{"formula": "HfNbC2", "sg": "R-3m", "xc": "r²SCAN", "depth of absorption at 30.4 nm by TDDFT [nm]": 6.7, "depth of absorption at 58.4 nm by TDDFT [nm]": 6.7, "reflectance at 30.4 nm by TDDFT [%]": 3.21, "reflectance at 58.4 nm by TDDFT [%]": 32.2}
{"formula": "Ac3Cu4Si4", "sg": "Immm", "case": "(015)-oriented surface", "xc": "r²SCAN", "work function [eV]": 3.54}
{"formula": "BiScOsO6", "sg": "P-31c", "xc": "r²SCAN", "plasma frequency [eV]": 1.44, "rms Fermi velocity [×10⁵ m/s]": 1.64, "resistivity times mean free path [×10⁻¹⁶ Ω m²]": 42.1, "lowest plasma frequency [eV]": 1.42, "highest plasma frequency [eV]": 1.47, "resistivity times mean free path along best axis [×10⁻¹⁶ Ω m²]": 38.6}
{"formula": "CuAuSn", "sg": "I4/mmm", "case": "(101)-oriented surface, terminated by a half-occupied layer of Cu over Sn", "xc": "r²SCAN", "tensile surface stress averaged over directions [N/m]": 0.5}